Simulation summary

Within PBEsol, VNb2TiN4 in P3m1 is found to have a cell volume of 78.65 Å³, a number of atoms in the cell of 8 and a volume per atom of 9.831 Å³.

Within r²SCAN+D4, AgBiSCl2 in Cmcm is found to have a cell volume (20 atoms) of 477.6 Å³ and a volume per atom of 23.88 Å³.